Computed values

V-Cr-Rh compound V4Cr3Rh (space group P4/mmm) / DFT-r2SCAN / wavelength of the dip in reflectivity 570 nm / reflectance at the dip 56 %
Mg-Zr-Pd-Zn compound MgZrPd4Zn2 (space group P4/mmm) / DFT-r2SCAN / wavelength of the dip in reflectivity 560 nm / reflectance at the dip 40 %
Ca-Ir-Bi compound Ca5Ir2Bi (space group I4/mcm) / DFT-r2SCAN / wavelength of the dip in reflectivity 580 nm / reflectance at the dip 34 %
titanium rhodium antimonide Ti6RhSb2 (space group P-62m) / DFT-r2SCAN / wavelength of the dip in reflectivity 470 nm / reflectance at the dip 47 %
CaCuMg6O8 (space group P4/mmm) / r2SCAN+U / wavelength of the dip in reflectivity 700 nm / reflectance at the dip 5 %
Zr4RhIr2 (space group R-3m) / DFT-r2SCAN / wavelength of the dip in reflectivity 480 nm / reflectance at the dip 40 %
AgAuSn (space group R-3m) / DFT-r2SCAN / wavelength of the dip in reflectivity 490 nm / reflectance at the dip 52 %
lanthanum yttrium boride LaY3B24 (space group P4/mmm) / DFT-r2SCAN / wavelength of the dip in reflectivity 630 nm / reflectance at the dip 5 %
Sc3NS2 (space group P-3m1) / DFT-r2SCAN / wavelength of the dip in reflectivity 450 nm / reflectance at the dip 12 %
Y-Sc-Pt compound Y2ScPt2 (space group P4/mbm) / DFT-r2SCAN / wavelength of the dip in reflectivity 410 nm / reflectance at the dip 35 %
Sr-Ga-Al compound Sr3Ga4Al2 (space group P-6m2) / DFT-r2SCAN / wavelength of the dip in reflectivity 510 nm / reflectance at the dip 30 %
ordered CaIn0.5Ga0.5 (space group Fm-3m) / DFT-r2SCAN / wavelength of the dip in reflectivity 490 nm / reflectance at the dip 46 %
gadolinium technetium phosphide GdTc2P2 (space group I4/mmm) / DFT-r2SCAN / wavelength of the dip in reflectivity 740 nm / reflectance at the dip 41 %
scandium iridium silicide Sc2Ir3Si (space group P63/mmc) / DFT-r2SCAN / wavelength of the dip in reflectivity 520 nm / reflectance at the dip 49 %
La2YPdPt2Sn3 (space group Amm2) / DFT-r2SCAN / wavelength of the dip in reflectivity 410 nm / reflectance at the dip 45 %
TiNb2Rh (space group P4mm) / DFT-r2SCAN / wavelength of the dip in reflectivity 460 nm / reflectance at the dip 52 %
calcium palladium gold germanide CaPdAuGe2 (space group I-4m2) / DFT-r2SCAN / wavelength of the dip in reflectivity 500 nm / reflectance at the dip 38 %
ordered BaIn0.5Ga0.5 (space group Amm2) / DFT-r2SCAN / wavelength of the dip in reflectivity 420 nm / reflectance at the dip 39 %
lanthanum ruthenium germanide La5RuGe2 (space group Pbam) / DFT-r2SCAN / wavelength of the dip in reflectivity 480 nm / reflectance at the dip 48 %
Sc-Mg-Rh-Al compound ScMgRh4Al2 (space group P4/mmm) / DFT-r2SCAN / wavelength of the dip in reflectivity 460 nm / reflectance at the dip 37 %
V-Mo compound V5Mo2 (space group C2/m) / DFT-r2SCAN / wavelength of the dip in reflectivity 420 nm / reflectance at the dip 54 %
SrCaPdSi3 (space group Fmmm) / DFT-r2SCAN / wavelength of the dip in reflectivity 440 nm / reflectance at the dip 35 %
Nd-Zn compound NdZn3 (space group Pnma) / DFT-r2SCAN / wavelength of the dip in reflectivity 490 nm / reflectance at the dip 52 %
Ba-Au-Zn compound Ba3Au2Zn (space group P4/mmm) / DFT-r2SCAN / wavelength of the dip in reflectivity 400 nm / reflectance at the dip 14 %